DFT results

[hybrid DFT (HSE06)] Ca3CdO4 [Pm-3m]: unit cell volume (Z = 1) = 108.6 Å³
[DFT (PBEsol)] Ga2TeS [P4/mmm]: unit cell volume = 84.95 Å³, number of formula units Z = 1
[DFT (PBEsol)] Ag2InF5 [Cmcm]: unit cell volume = 548.7 Å³, number of atoms in the cell = 32
[hybrid DFT (HSE06)] Ag2CdSiS2Se2 [C2]: unit cell volume = 385.0 Å³, number of formula units Z = 2